[r²SCAN] Zn2MnWN4 (space group I-42m): E_f = -0.47 eV atom⁻¹
[r2SCAN shifted to the HSE06 gap] Ca3Cu3(AsO4)4 (space group P21/c): n(0) = 1.76, electronic contribution to the dielectric constant = 3.08, index of refraction n for 589 nm light = 1.78, optical birefringence (λ → ∞) = 0.071, birefringence (λ = 589 nm) = 0.081, Abbe number Vd = 35
[r2SCAN+rVV10] YZr2Te3 (space group P-6m2) (remark: the magnetic order is undecided): largest site-resolved magnetic moment = 0.30 μB, saturation magnetic polarisation Js = 0.07 T, absolute DOS spin polarization at EF = 46 %, energetic preference for ferromagnetism over the lowest-lying alternative ordering = 0.0 meV per magnetic atom
[r2SCAN+rVV10] Rb3Li3Sb2 (space group R-3m): average partial charge on rubidium by Bader partitioning = 0.73 e, average partial charge on lithium by Bader partitioning = 0.85 e, average partial charge on antimony by Bader partitioning = -2.36 e